We ran r2SCAN meta-GGA on Li4Ta3NbO12 (R3) and found that its hole Frohlich coupling is 4.71, its hole polaron binding is 424 meV and its mean longitudinal polar phonon is 84 meV.

When ZrAsO₄F (C2/m) is calculated with r2SCAN meta-GGA, the hole Frohlich coupling is 8.91 and the mean longitudinal polar phonon is 69 meV.